Formula  Space group  Functional  Remark  Net magnetic moment [μB/formula unit]
orthorhombic Sc2Pt3Si2  Pbam  r2SCAN meta-GGA  -  0.00
rhombohedral LiSbTeO6  R3  r2SCAN+rVV10  -  0.00
CoSbO2I  P21/m  r2SCAN+U+rVV10  -  0.00
rhombohedral TlYSe2  R-3m  r2SCANh  -  0.00
Cd3Cr9S16  P63mc  r2SCAN meta-GGA  -  0.00
rhombohedral LiMnF3  R-3c  HSE06 hybrid DFT  not the ground state  5.0
MnRuAuAl  F-43m  r2SCAN meta-GGA  another spin order may be lower  4.93
EuMg5  P6/mmm  DFT-LDA  another spin order may be lower  7.12
rhombohedral Mn5Co8Ga3  R-3m  r2SCAN meta-GGA  -  4.26
rhombohedral K4CdAs2  R-3m  r2SCAN+rVV10  -  0.00
Bi2FeScO6  P4/mmm  DFT (PBEsol)  another spin order may be lower  1.90
orthorhombic TaRuCoAl  Pmmm  HSEsol  another spin order may be lower  1.03
Ba3La2Sb2Se3  R3m  HSE06 hybrid DFT  -  0.00
Be3AlTi4N7  P3m1  r2SCAN meta-GGA  -  0.00
spinel manganous ferrite  Fd-3m  r2SCAN+U  -  5.00
tetragonal Fe7Pt9  I4/mmm  HSE06 hybrid DFT  not the ground state  4.38
monoclinic MgMn2F10  C2  PBE+U  another spin order may be lower  6.01
orthorhombic Ca3Ni4Si11  Amm2  r2SCAN meta-GGA  -  0.00
rhombohedral Ti3Au2C2  R-3m  r2SCAN meta-GGA  -  0.00
monoclinic Sr2InAsO6  P2_1/c  r2SCAN meta-GGA  -  0.00
tetragonal NpPd2Sb2  I4/mmm  DFT (PBE)  -  0.00
tetragonal CrAu4  I4/m  r2SCAN meta-GGA  not the ground state  4.05
orthorhombic ScFeC2  Amm2  r2SCAN+SOC  other calculations of this phase find no net moment  1.40
rhombohedral ScAl2Se4  R-3m  vdW-DF-cx  -  0.00
CoO  P1  r2SCAN+U  -  0.00
tetragonal TiMn2Al5  I4/mmm  r2SCAN meta-GGA  -  5.56
monoclinic BiScO4  P2/c  r2SCAN meta-GGA  -  0.00
tetragonal gadolinium sesquioxide (Gd2O3)  P-4m2  LDA+U  another spin order may be lower  14.0
rhombohedral WMoRuCo3  R3m  DFT (PBEsol)  another spin order may be lower  2.22
Ga2(CO3)3  R-3c  HSE06 hybrid DFT  -  0.00
RbAgPu2Te4  Cmcm  r2SCAN+rVV10  -  0.00
IrBe3  Fm-3m  r2SCAN meta-GGA  -  0.00